At the PET-OMat-S (machine-learned potential) level, W2SO5 (space group P4mm) (+2.4% shear strain between [001] and [110]) shows an energy relative to the unstrained cell of 0.252 meV/atom and a shear stress of 0.144 GPa. According to r²SCAN, Ta6NiGa2 (space group P-62m) has an elastic constant (C11) of 353 GPa, an elastic constant (C12) of 131 GPa, an elastic constant (C13) of 152 GPa, an elastic constant (C33) of 298 GPa and an elastic constant (C44) of 110 GPa. According to PBE0, cubic perovskite BaZrO3 has a bulk modulus of 166 GPa. At the r2SCAN+rVV10 level, tetragonal Ga2SnBi2 (space group I4/mmm, tetragonal) shows a plasma frequency along a of 7.92 eV, a plasma frequency along b of 7.92 eV, a plasma frequency along c of 7.07 eV and a highest plasma frequency of any direction of 7.92 eV.